{"formula": "Cu4Au3Al4", "sg": "No. 139", "xc": "r2SCAN", "shear modulus [GPa]": 39.3, "Young's modulus [GPa]": 108, "Poisson ratio": 0.38, "density [g/cm³]": 10.2, "hydrostatic bulk modulus [GPa]": 144, "universal anisotropy index": 7.7}
{"formula": "CsPuBr5", "sg": "P-1", "xc": "HSE06", "theoretical band gap [eV]": 1.91}
{"formula": "ZnCrO4", "sg": "No. 82", "xc": "r2SCAN", "theoretical band gap [eV]": 2.71}
{"formula": "Na2MgZrSe4", "sg": "No. 10", "case": "neutral Na on the Zr site (Na_Zr), 32-site supercell", "xc": "r2SCAN", "theoretical widest gap near the Fermi level [eV]": 1.655, "theoretical gap between filled and empty levels [eV]": 0.000}
{"formula": "La4Ag3Au2", "sg": "No. 164", "xc": "r2SCAN", "states at the Fermi level per eV per atom of its element (La 5d)": 0.99, "states at the Fermi level per eV per atom of its element (La 4f)": 0.14, "states at the Fermi level per eV per atom of its element (Ag 4d)": 0.048, "states at the Fermi level per eV per atom of its element (Au 5d)": 0.070}
{"formula": "CoPtNi", "sg": "Imm2", "xc": "PET-OMat-S (machine-learned potential)", "lowest optical phonon at the zone centre (negative if imaginary) [cm⁻¹]": 135.7}
{"formula": "AgIrS2", "sg": "No. 166", "xc": "evGW0 from r²SCAN", "least direct gap by evGW0 [eV]": 1.93}
{"formula": "Fr2Al2As2O7", "sg": "No. 44", "xc": "r2SCAN", "volume [Å³ per atom]": 19.3}